Calculated properties

| compound | symmetry | method | result |
|---|---|---|---|
| Al3Ga2P3As2 | Cm | PBE | unit cell volume (20 atoms) 438.1 Å³; volume per atom 21.91 Å³ |
| intermetallic LuPt2Al2 | P4/nmm | PBEsol | unit cell volume (Z = 2) 175.6 Å³ |
| intermetallic La4Cu3Bi8 | P-42m | r2SCAN | unit cell volume (Z = 1) 426.1 Å³; volume per atom 28.41 Å³ |
| Sc2SSeTe | Pm | rev-vdW-DF2 | unit cell volume (10 atoms) 245.7 Å³ |